PBEsol predicts that tetragonal B1 Ga2 P3 in I4̄m2, #119 (remark: without LO-TO splitting) has a highest Γ-point phonon frequency of 648 cm^-1.
r2SCAN+rVV10 predicts that CuSb2Xe4F20 in I-4 (remark: without LO-TO splitting) has a highest Γ-point phonon frequency of 656 cm^-1.
SG4 gives hexagonal Cu2 In3 La1 in P6/mmm, #191 (remark: without LO-TO splitting) a highest Γ-point phonon frequency of 221 cm^-1.
PBEsol gives cubic Fe5 Nb1 in F4̄3m, #216 (P = 6 GPa) (remark: without LO-TO splitting) a highest Γ-point phonon frequency of 452 cm^-1.
r2SCAN gives monoclinic Ag2 Ge1 S2 Se2 Sr1 in C2, #5 (remark: without LO-TO splitting) a highest Γ-point phonon frequency of 380 cm^-1.
SevenNet-l3i5 (machine-learned potential) gives PbCl2 in P21/m (+1.5% biaxial strain in the (100) plane) (remark: without LO-TO splitting) a highest Γ-point phonon frequency of 178 cm^-1.
r2SCAN gives orthorhombic Au8 Hf1 Zr3 in Immm, #71 (remark: without LO-TO splitting) a highest Γ-point phonon frequency of 197 cm^-1.
PBEsol gives tetragonal Ge1 N4 Si1 Sr2 in I4̄, #82 (remark: without LO-TO splitting) a highest Γ-point phonon frequency of 833 cm^-1.
PET-MAD-S 1.6 (machine-learned potential) gives monoclinic As1 B6 P5 in Cm, #8 (remark: without LO-TO splitting) a highest Γ-point phonon frequency of 795 cm^-1.
r2SCAN gives cubic In1 Pt2 Ti1 in Fm3̄m, #225 (using the TiNi₂In cell parameters) (remark: without LO-TO splitting) a highest Γ-point phonon frequency of 268 cm^-1.
SevenNet-0 (machine-learned potential) gives rhombohedral Ga1 In3 P2 Sb2 in R3m, #160 (+3.6% equibiaxial strain in (0001), other strain components zero) (remark: without LO-TO splitting) a highest Γ-point phonon frequency of 322 cm^-1.
r2SCAN+rVV10 predicts that monoclinic Se3 V1 in P2₁/m, #11 (remark: without LO-TO splitting) has a highest Γ-point phonon frequency of 342 cm^-1.
r2SCAN predicts that Ca2YW2O8(AsO4) in I41/a (remark: without LO-TO splitting) has a highest Γ-point phonon frequency of 938 cm^-1.
r2SCAN predicts that monoclinic Co2 Na7 O6 Rb1 in C2/m, #12 (remark: without LO-TO splitting) has a highest Γ-point phonon frequency of 643 cm^-1.
PBEsol predicts that cubic Ca1 O4 Sr3 in Pm3̄m, #221 (remark: without LO-TO splitting) has a highest Γ-point phonon frequency of 338 cm^-1.
r2SCAN+rVV10 gives monoclinic Cl4 O3 U2 in C2/m, #12 (remark: without LO-TO splitting) a highest Γ-point phonon frequency of 630 cm^-1.
r2SCAN predicts that tetragonal Ca1 Hf1 O3 in P4mm, #99 (remark: without LO-TO splitting) has a highest Γ-point phonon frequency of 617 cm^-1.
PBEsol gives cubic Al1 C1 Nb3 in Pm3̄m, #221 (remark: without LO-TO splitting) a highest Γ-point phonon frequency of 692 cm^-1.
r2SCAN+rVV10 predicts that trigonal Mn2 S6 Ti1 in P3̄m1, #164 (remark: has imaginary modes; without LO-TO splitting) has a highest Γ-point phonon frequency of 405 cm^-1.
r2SCAN+rVV10 predicts that anti-Ruddlesden–Popper Ba₄As₂O (remark: has imaginary modes; without LO-TO splitting) has a highest Γ-point phonon frequency of 258 cm^-1.
HSE12 gives orthorhombic Cu1 Ir1 V1 W1 in Pmmm, #47 (remark: without LO-TO splitting) a highest Γ-point phonon frequency of 292 cm^-1.
revPBE predicts that monoclinic F6 K3 Y1 in P2₁/c, #14 (remark: without LO-TO splitting) has a highest Γ-point phonon frequency of 428 cm^-1.
SevenNet-l3i5+D3(BJ) (machine-learned potential) predicts that trigonal Cl6 Cs1 Cu1 Ir1 in P312, #149 (remark: without LO-TO splitting) has a highest Γ-point phonon frequency of 324 cm^-1.
SevenNet-0 (machine-learned potential) predicts that monoclinic As1 Ga4 N1 P2 in Cm, #8 (+1.2% isotropic strain within the (001) plane) (remark: without LO-TO splitting) has a highest Γ-point phonon frequency of 372 cm^-1.
HSE06 gives cubic In1 Sc1 Zn1 in F4̄3m, #216 (remark: without LO-TO splitting) a highest Γ-point phonon frequency of 223 cm^-1.
MACE-MPA-0 (machine-learned potential) predicts that tetragonal Ag1 Al2 Li1 Se4 in I4̄, #82 (remark: without LO-TO splitting) has a highest Γ-point phonon frequency of 343 cm^-1.
r2SCAN predicts that rhombohedral Bi2 Ga5 P1 Sb2 in R3m, #160 (remark: without LO-TO splitting) has a highest Γ-point phonon frequency of 337 cm^-1.
PBEsol gives tetragonal F4 H2 K1 Rb1 in I422, #97 (P = 8 GPa) (remark: without LO-TO splitting) a highest Γ-point phonon frequency of 1799 cm^-1.
PBEsol gives Zr3NbAl2C2 in P3m1 (remark: without LO-TO splitting) a highest Γ-point phonon frequency of 601 cm^-1.
PBEsol+D3 predicts that zinc-blende MgSe in F-43m (remark: without LO-TO splitting) has a highest Γ-point phonon frequency of 289 cm^-1.
HSE06 predicts that MgLaCo2P2 in P-3m1 (remark: without LO-TO splitting) has a highest Γ-point phonon frequency of 410 cm^-1.
PBEsol gives tetragonal Mn1 Pt2 Sc1 in I4/mmm, #139 (remark: without LO-TO splitting) a highest Γ-point phonon frequency of 270 cm^-1.